Computed values

Ba12Pt5As in C2/m, No. 12 by r2SCAN+rVV10 => elastic constant (C46) -1.8 GPa
ScMo2B2 in P4/mbm, No. 127 by r2SCAN => elastic constant (C11) 483 GPa, elastic constant (C12) 94.6 GPa, elastic constant (C13) 112 GPa, elastic constant (C33) 463 GPa, elastic constant (C44) 175 GPa, elastic constant (C66) 150 GPa
Sc3Au4Al7 in C2/m, No. 12 by r2SCAN => elastic constant (C44) 72.5 GPa, elastic constant (C55) 44.5 GPa, elastic constant (C66) 53.2 GPa, elastic constant (C15) -1.7 GPa, elastic constant (C25) -6.4 GPa, elastic constant (C35) -2.3 GPa
Sc3ZnN in Pm-3m, No. 221 by r2SCAN => elastic constant (C11) 236 GPa, elastic constant (C12) 52.4 GPa, elastic constant (C44) 92.1 GPa
Sc6IrAl3 in P21/m, No. 11 by r2SCAN => elastic constant (C11) 150 GPa, elastic constant (C12) 52.9 GPa, elastic constant (C13) 35.1 GPa, elastic constant (C22) 156 GPa, elastic constant (C23) 59.0 GPa, elastic constant (C33) 150 GPa
Pr2MoO6 in I41/acd, No. 142 by r2SCAN => elastic constant (C11) 179 GPa, elastic constant (C12) 59.6 GPa, elastic constant (C13) 79.0 GPa, elastic constant (C33) 205 GPa, elastic constant (C44) 49.1 GPa, elastic constant (C66) 41.1 GPa
K2SrCdSb2 in Pmc21 by r2SCAN+rVV10 and r2SCAN => elastic constant (C11) 56.6 GPa, elastic constant (C12) 19.7 GPa, elastic constant (C13) 16.7 GPa, elastic constant (C22) 49.3 GPa, elastic constant (C23) 13.7 GPa, elastic constant (C33) 42.8 GPa
ScRu3Ga2 in P-3m1 by r2SCAN => elastic constant (C11) 319 GPa, elastic constant (C12) 145 GPa, elastic constant (C13) 124 GPa, elastic constant (C33) 357 GPa, elastic constant (C44) 75.3 GPa, elastic constant (C14) -3.1 GPa
Rb2Bi2(SeO3)3F2 in Cm, No. 8 by r2SCAN => elastic constant (C11) 56.8 GPa, elastic constant (C12) 21.2 GPa, elastic constant (C13) 26.6 GPa, elastic constant (C22) 84.3 GPa, elastic constant (C23) 32.8 GPa, elastic constant (C33) 69.7 GPa
SrZnAsF in P4/nmm, No. 129 by r2SCAN => elastic constant (C11) 135 GPa, elastic constant (C12) 22.7 GPa, elastic constant (C13) 37.7 GPa, elastic constant (C33) 83.8 GPa, elastic constant (C44) 34.6 GPa, elastic constant (C66) 24.5 GPa
AgVF6 in P42/mcm, No. 132 by r2SCAN (remark: elastically unstable) => elastic constant (C11) 61.7 GPa, elastic constant (C12) 41.5 GPa, elastic constant (C13) 32.7 GPa, elastic constant (C33) 61.2 GPa, elastic constant (C44) -1.9 GPa, elastic constant (C66) 4.7 GPa
SrIr2Sn2 in P4/nmm, No. 129 by r2SCAN => elastic constant (C11) 154 GPa, elastic constant (C12) 88.8 GPa, elastic constant (C13) 98.5 GPa, elastic constant (C33) 165 GPa, elastic constant (C44) 36.2 GPa, elastic constant (C66) 42.6 GPa
CaTi4O8 in C2/m, No. 12 by r2SCAN+U => elastic constant (C44) 32.1 GPa, elastic constant (C55) 27.7 GPa, elastic constant (C66) 109 GPa, elastic constant (C15) 0.9 GPa, elastic constant (C25) -4.9 GPa, elastic constant (C35) 1.8 GPa
BaTiGeO5 in C2/c, No. 15 by r2SCAN (remark: elastically unstable) => elastic constant (C44) -32.8 GPa, elastic constant (C55) 77.5 GPa, elastic constant (C66) 48.0 GPa, elastic constant (C15) 48.4 GPa, elastic constant (C25) 3.8 GPa, elastic constant (C35) -24.1 GPa
Zr9Mo4Ni in P63/mmc, No. 194 by r2SCAN => elastic constant (C11) 187 GPa, elastic constant (C12) 104 GPa, elastic constant (C13) 109 GPa, elastic constant (C33) 194 GPa, elastic constant (C44) 35.8 GPa
Ca2Ru5Ga9 in I4/mmm, No. 139 by r2SCAN => elastic constant (C11) 218 GPa, elastic constant (C12) 106 GPa, elastic constant (C13) 89.1 GPa, elastic constant (C33) 222 GPa, elastic constant (C44) 82.0 GPa, elastic constant (C66) 100 GPa
Y2Cu3 in Cmcm, No. 63 by r2SCAN => elastic constant (C11) 90.1 GPa, elastic constant (C12) 57.5 GPa, elastic constant (C13) 60.3 GPa, elastic constant (C22) 108 GPa, elastic constant (C23) 79.0 GPa, elastic constant (C33) 119 GPa
NiAg2Zn5 in I4/mmm, No. 139 by r2SCAN => elastic constant (C11) 163 GPa, elastic constant (C12) 82.4 GPa, elastic constant (C13) 112 GPa, elastic constant (C33) 121 GPa, elastic constant (C44) 64.8 GPa, elastic constant (C66) 47.9 GPa
C12H8Cl2N2 in P21/c, No. 14 by r2SCAN+rVV10 => elastic constant (C44) 7.4 GPa, elastic constant (C55) 8.4 GPa, elastic constant (C66) 1.1 GPa, elastic constant (C15) -6.3 GPa, elastic constant (C25) 2.2 GPa, elastic constant (C35) 1.4 GPa
Ca6Ag2In in Immm, No. 71 by r2SCAN => elastic constant (C44) 18.7 GPa, elastic constant (C55) 17.5 GPa, elastic constant (C66) 17.1 GPa
K2Li(NH2)3 in P42/m by r2SCAN => elastic constant (C11) 34.8 GPa, elastic constant (C12) 11.5 GPa, elastic constant (C13) 13.1 GPa, elastic constant (C33) 30.5 GPa, elastic constant (C44) 10.5 GPa, elastic constant (C66) 14.2 GPa
Nb2RhIrGe2 in Pm, No. 6 by r2SCAN => elastic constant (C44) 72.3 GPa, elastic constant (C55) 72.4 GPa, elastic constant (C66) 85.1 GPa, elastic constant (C15) -18.0 GPa, elastic constant (C25) 18.1 GPa, elastic constant (C35) 0.0 GPa
La8PdGa2 in C2/m, No. 12 by r2SCAN => elastic constant (C46) 1.6 GPa
YScAu4 in P4/mmm, No. 123 by r2SCAN => elastic constant (C11) 150 GPa, elastic constant (C12) 101 GPa, elastic constant (C13) 89.7 GPa, elastic constant (C33) 222 GPa, elastic constant (C44) 44.4 GPa, elastic constant (C66) 79.8 GPa